Computed values

Task: estimate the r²SCAN, Reuss's bound at 300 K result for NiGe2O6 (#136).
Answer: B_R (300 K, r2SCAN) 234.5 GPa

Q: What does r²SCAN, Reuss's bound at 300 K give for KSr2BiF8 (I4/mmm)?
A: The B_R (300 K, r2SCAN) is 62.9 GPa.

Q: What does r²SCAN, Reuss's bound at 300 K give for Fe5Pd7 (#12)?
A: The B_R (300 K, r2SCAN) is 164.1 GPa.